Computed values

compound; symmetry; case; functional; surface ionization energy [eV]
ferropseudobrookite (FeTi2O5); -; (001) face, top layer FeO, then O, from the bulk band edges; HSE06; 4.20
As2SeS2 (100) surface; #14; top layer S, then As, from the bulk band edges; HSE06; 5.89